| compound | space group | functional | S_vib at 50 K [J/(mol K)] | S_vib at 100 K [J/(mol K)] | S_vib at 200 K [J/(mol K)] | S_vib at 298 K [J/(mol K)] | S_vib at 600 K [J/(mol K)] | S_vib at 1000 K [J/(mol K)] |
|---|---|---|---|---|---|---|---|---|
| RbLuO₂ | R3̄m, #166 | r2SCAN | 11.2 | 35.6 | 78.4 | 110.8 | 175.6 | 225.2 |
| NiPtHfO₆ | P4₂nm, #102 | r²SCAN+U | 12.6 | 44.1 | 114.3 | 175.5 | 310.5 | 419.4 |